Computed values

r2SCAN+rVV10 predicts that BeTe(100) on top of ZnSnP2(100), lattice match 2 (remark: not checked against measurements) has a valence-band edge of BeTe above that of ZnSnP2 of -0.26 eV and a conduction-band edge of BeTe above that of ZnSnP2 of 0.48 eV. r2SCAN+rVV10 with HSE06 band edges gives CuGaTe2(103) on top of CuInSe2(103), lattice match 2 (remark: not checked against measurements) a valence-band edge of CuGaTe2 above that of CuInSe2 of 0.45 eV and a conduction-band edge of CuGaTe2 above that of CuInSe2 of 0.91 eV. r2SCAN+rVV10 with HSE06 band edges gives GaP(110) on top of rhombohedral BaTiO3(11-20) a valence-band edge of GaP above that of BaTiO3 of 3.34 eV and a conduction-band edge of GaP above that of BaTiO3 of 1.88 eV. r2SCAN+rVV10 with HSE06 band edges predicts that MoO3(100) on top of LaCuOS(102) has a valence-band edge of MoO3 above that of LaCuOS of -2.54 eV and a conduction-band edge of MoO3 above that of LaCuOS of -2.20 eV. r2SCAN+rVV10 with HSE06 band edges gives BaHfN2(001) on top of BaCu2O2(001) a valence-band edge of BaHfN2 above that of BaCu2O2 of 0.587 eV and a conduction-band edge of BaHfN2 above that of BaCu2O2 of 0.145 eV. r2SCAN+rVV10 with dielectric-dependent hybrid r2SCAN band edges predicts that ZnGeAs2(100) on top of AlAs(100), lattice match 2 (remark: not checked against measurements) has a valence-band edge of ZnGeAs2 above that of AlAs of 0.78 eV and a conduction-band edge of ZnGeAs2 above that of AlAs of -0.48 eV. r2SCAN+rVV10 with dielectric-dependent hybrid r2SCAN band edges predicts that CuAlTe2(110) on top of CdSnAs2(110) (remark: not checked against measurements) has a valence-band edge of CuAlTe2 above that of CdSnAs2 of -0.13 eV and a conduction-band edge of CuAlTe2 above that of CdSnAs2 of 1.92 eV. r2SCAN+rVV10 with HSE06 band edges gives BaF2(111) on top of Mg2Si(111) a valence-band edge of BaF2 above that of Mg2Si of -7.10 eV and a conduction-band edge of BaF2 above that of Mg2Si of 1.20 eV. r2SCAN+rVV10 with HSE06 band edges gives Ag2SiO3(010) on top of rhombohedral Al2O3(01-12) a valence-band edge of Ag2SiO3 above that of Al2O3 of 1.88 eV and a conduction-band edge of Ag2SiO3 above that of Al2O3 of -4.30 eV. r2SCAN+rVV10 with HSE06 band edges predicts that Sr2SnS4(100) on top of cubic ZnS(110) has a valence-band edge of Sr2SnS4 above that of ZnS of -0.46 eV and a conduction-band edge of Sr2SnS4 above that of ZnS of -0.28 eV. r2SCAN+rVV10 with HSE06 band edges predicts that I41/amd GdVO4(110) on Fm-3m PbSe(100) (remark: 4f levels left out) has a valence-band edge of GdVO4 above that of PbSe of -4.08 eV. r2SCAN+rVV10 with HSE06 band edges predicts that LaBr3(10-10) on top of LaCuOSe(100) has a valence-band edge of LaBr3 above that of LaCuOSe of -2.80 eV and a conduction-band edge of LaBr3 above that of LaCuOSe of -1.02 eV. r2SCAN+rVV10 with HSE06 band edges predicts that PbSe(100) on top of KLaS2(0001), lattice match 3 has a valence-band edge of PbSe above that of KLaS2 of -0.466 eV and a conduction-band edge of PbSe above that of KLaS2 of -3.60 eV. r2SCAN+rVV10 with HSE06 band edges gives RbAu(110) on top of RuSb2(110) a valence-band edge of RbAu above that of RuSb2 of 0.14 eV and a conduction-band edge of RbAu above that of RuSb2 of -0.20 eV. r2SCAN+rVV10 with HSE06 band edges predicts that F-43m GaN(110) on P-4m2 InGaP2(112) [zincblende (110)] has a valence-band edge of GaN above that of InGaP2 of -1.52 eV and a conduction-band edge of GaN above that of InGaP2 of -0.30 eV. r2SCAN+rVV10 with HSE06 band edges gives R3m MoS2(0001) on C2/m Y2Si2O7(110) a valence-band edge of MoS2 above that of Y2Si2O7 of 2.02 eV and a conduction-band edge of MoS2 above that of Y2Si2O7 of -3.19 eV. r2SCAN+rVV10 with HSE06 band edges gives LiH(100) on top of ZnSe(100) a valence-band edge of LiH above that of ZnSe of -0.77 eV and a conduction-band edge of LiH above that of ZnSe of 0.85 eV. r2SCAN+rVV10 with HSE06 band edges predicts that RbI(100) on top of GaAs(100), lattice match 2 has a valence-band edge of RbI above that of GaAs of -1.91 eV and a conduction-band edge of RbI above that of GaAs of 1.39 eV. r2SCAN+rVV10 with HSE06 band edges predicts that P63mc GaN(0001)A on P63/mmc BN(0001) has a valence-band edge of GaN above that of BN of -1.23 eV and a conduction-band edge of GaN above that of BN of -3.55 eV. r2SCAN+rVV10 with HSE06 band edges predicts that PtP2(110) on top of SnO2(100) has a valence-band edge of PtP2 above that of SnO2 of 2.14 eV and a conduction-band edge of PtP2 above that of SnO2 of 1.05 eV. r2SCAN+rVV10 with HSE06 band edges gives I4/mmm K2HgO2(001) on Fdd2 PdF4(010) a valence-band edge of K2HgO2 above that of PdF4 of 1.12 eV and a conduction-band edge of K2HgO2 above that of PdF4 of 1.45 eV. r2SCAN+rVV10 gives I-42d ZnSiAs2(110) on P-4m2 AlInP2(112) [zincblende (110)], fit 3 (remark: not checked against measurements) a valence-band edge of ZnSiAs2 above that of AlInP2 of 0.50 eV and a conduction-band edge of ZnSiAs2 above that of AlInP2 of 0.02 eV. r2SCAN+rVV10 with HSE06 band edges predicts that I41/amd HfSiO4(110) on P212121 BaGeO3(001) has a valence-band edge of HfSiO4 above that of BaGeO3 of -0.74 eV and a conduction-band edge of HfSiO4 above that of BaGeO3 of 1.05 eV. r2SCAN+rVV10 with HSE06 band edges gives Ge(100) on top of cubic PbTiO3(100) a valence-band edge of Ge above that of PbTiO3 of 2.51 eV and a conduction-band edge of Ge above that of PbTiO3 of 0.473 eV. r2SCAN+rVV10 with HSE06 band edges gives MgAl2O4(110) on top of GaAs(110) a valence-band edge of MgAl2O4 above that of GaAs of -4.05 eV and a conduction-band edge of MgAl2O4 above that of GaAs of 1.91 eV. HSE06 predicts that AlInAs2(001) [zincblende (100)] on top of MgSiAs2(001), lattice match 2 (remark: not checked against measurements) has a valence-band edge of AlInAs2 above that of MgSiAs2 of 0.12 eV and a conduction-band edge of AlInAs2 above that of MgSiAs2 of -0.22 eV. r2SCAN+rVV10 with HSE06 band edges predicts that Fm-3m BaS(100) on P-4m2 CdZnTe2(001) [zincblende (100)] has a valence-band edge of BaS above that of CdZnTe2 of -1.19 eV and a conduction-band edge of BaS above that of CdZnTe2 of 0.342 eV. r2SCAN+rVV10 with HSE06 band edges predicts that R-3m CaCN2(01-12) on P-3m1 BaMg2P2(0001) has a valence-band edge of CaCN2 above that of BaMg2P2 of -2.00 eV and a conduction-band edge of CaCN2 above that of BaMg2P2 of 1.10 eV. r2SCAN+rVV10 with HSE06 band edges predicts that P3221 CaIr2P2(10-10) on P63/mmc MnTe(11-20) has a valence-band edge of CaIr2P2 above that of MnTe of -0.14 eV and a conduction-band edge of CaIr2P2 above that of MnTe of -0.54 eV. r2SCAN+rVV10 with HSE06 band edges gives WSe2(0001) on top of rhombohedral MoS2(0001) a valence-band edge of WSe2 above that of MoS2 of 0.68 eV and a conduction-band edge of WSe2 above that of MoS2 of 0.69 eV. Measurements on the interface of WSe2 with MoS2 find a valence band offset of 0.83 eV (in size, atomically thin van der Waals heterostructure, micro-beam XPS and STM/STS) and a conduction band offset of 0.76 eV (in size, atomically thin van der Waals heterostructure, micro-beam XPS and STM/STS). r2SCAN+rVV10 with HSE06 band edges predicts that Mg3P2(110) on top of cubic C(110) has a valence-band edge of Mg3P2 above that of C of -0.46 eV and a conduction-band edge of Mg3P2 above that of C of -3.54 eV. r2SCAN+rVV10 with HSE06 band edges predicts that BaCu4S3(011) on top of La2O2Te(103) has a valence-band edge of BaCu4S3 above that of La2O2Te of 0.526 eV and a conduction-band edge of BaCu4S3 above that of La2O2Te of -1.22 eV.